{"compound": "Ta₄CN₃", "space_group": "P6₃/mmc, No. 194", "method": "r²SCAN", "magnetic moment per atom [μB/atom]": 0.00}
{"compound": "KNa₅P₂", "space_group": "Immm, No. 71", "method": "r²SCAN+rVV10", "magnetic moment per atom [μB/atom]": 0.00}
{"compound": "Tl₂CdPdCl₆", "space_group": "I4/mmm, No. 139", "method": "r²SCAN", "magnetic moment per atom [μB/atom]": 0.00}
{"compound": "BaYCuS₃", "space_group": "Cmcm, No. 63", "method": "GGA-PBE", "magnetic moment per atom [μB/atom]": 0.00}
{"compound": "SrHfO₃", "space_group": "R-3c, No. 167", "method": "PBE0", "magnetic moment per atom [μB/atom]": 0.00}
{"compound": "AsBr2Cl5", "space_group": "P21", "method": "r²SCAN+D4", "magnetic moment per atom [μB/atom]": 0.00}
{"compound": "La₅CoSi₄", "space_group": "P-1, No. 2", "method": "r²SCAN", "magnetic moment per atom [μB/atom]": 0.00}
{"compound": "Hg4In4Pb9", "space_group": "I4/m", "method": "r²SCAN", "magnetic moment per atom [μB/atom]": 0.00}
{"compound": "MgSn₂F₆", "space_group": "Fdd2, No. 43", "method": "r²SCAN", "magnetic moment per atom [μB/atom]": 0.00}
{"compound": "Na₂MgPdH₆", "space_group": "Fm-3m, No. 225", "method": "r²SCAN", "magnetic moment per atom [μB/atom]": 0.00}
{"compound": "CaZn2Se3", "space_group": "Cmc21", "method": "GGA-PBE", "magnetic moment per atom [μB/atom]": 0.00}
{"compound": "tongbaite (Cr₃C₂)", "method": "r²SCAN", "magnetic moment per atom [μB/atom]": 0.00}
{"compound": "KU₂Se₆", "space_group": "Immm, No. 71", "method": "r²SCAN", "remark": "the magnetic order is undecided", "magnetic moment per atom [μB/atom]": 0.46}
{"compound": "CuMn2O4", "space_group": "I41/amd", "method": "r²SCAN", "magnetic moment per atom [μB/atom]": 0.00}
{"compound": "Cs7Sm2Zn7", "space_group": "P-3m1", "method": "r²SCAN", "remark": "4f moments left out", "magnetic moment per atom [μB/atom]": 0.00}
{"compound": "Ag₆CdO₈", "space_group": "Fm-3m, No. 225", "method": "r²SCAN", "magnetic moment per atom [μB/atom]": 0.00}